Simulation summary

Formula; Symmetry; System; Functional; Remark; Result
SrPtGa2; No. 63; -; r2SCAN; -; compression modulus 77 GPa
RbCdAuS2; P2/c; -; r2SCAN+SOC; -; "VB spin splitting 0.00 meV; k-linear spin-splitting coefficient of the valence band 0.00 eV Å; conduction-band spin splitting 0.00 meV; CB spin-splitting coefficient α 0.00 eV Å"
Cs3PrAc2Te6; C2/m; -; HSE06; 4f levels left out; "calculated direct gap Eg^dir 2.64 eV; calculated band gap with SOC 2.02 eV; calculated minimum direct band gap with spin-orbit coupling 2.46 eV"
Ca2SnO4; No. 55; interstitial Sn; DD-RSH-CAM; further charges may be stable; "E_ZPL (hole capture, initial charge +3) 3.63 eV; Franck–Condon relaxation energy on hole trapping by the +3 charge state 1.95 eV; average phonon energy ⟨ħω⟩ for hole trapping at a defect of charge +3 53 meV; lower-bound estimate of the Huang–Rhys parameter S for hole trapping in charge state +3 36.9; ΔEb (classical, nonradiative hole capture, q = +3) 0.36 eV; peak emission energy Eem for hole capture at charge +3 (if radiative) 1.68 eV"
CaTiTeO6; P312; -; r2SCAN; -; "Ca RMS displacement per axis at 298 K 0.087 Å; Ti RMS displacement per axis at 298 K 0.080 Å; Te RMS displacement per axis at 298 K 0.066 Å; O RMS displacement per axis at 298 K 0.085 Å"
ordered Y4Ge2.5Sn0.5; No. 82; -; OFR2; -; formation energy from the elements -0.9 eV per atom
Cs3IrH6; No. 225; -; r2SCAN; -; "elastic modulus c11 44.0 GPa; elastic modulus c12 13.3 GPa; elastic modulus c44 11.4 GPa"
La2TiAu3Ge4; P-4m2; -; r2SCAN+SOC; -; spin-only magnetisation 0.06 T
EuAlTeO6; P312; -; r2SCAN; -; "hole effective mass in the ab plane 4.6 m₀; hole effective mass along the c axis 3.7 m₀"
Pd4Ag2Au3; No. 12; -; r2SCAN; -; "imaginary part of the interband dielectric function at 0.5 eV 33; imaginary part of the interband dielectric function at 0.75 eV 28; imaginary part of the interband dielectric function at 1 eV 26; imaginary part of the interband dielectric function at 1.25 eV 25; imaginary part of the interband dielectric function at 1.5 eV 22; imaginary part of the interband dielectric function at 2 eV 17"
I-42d AgInS2(101) on I-42d ZnSnAs2(101), fit 2; -; -; r2SCAN+rVV10; -; "work of separation 0.74 J m⁻²; distance between the closest film and substrate atoms 2.34 Å"
Ca3PdAu8; R3m; -; r2SCAN; -; "volume-specific absorption cross-section σ_abs/V of a small sphere in H₂O (400–700 nm) 26 μm²/μm³; volume-specific absorption cross-section σ_abs/V of a small sphere in H₂O (700–1350 nm) 4.2 μm²/μm³"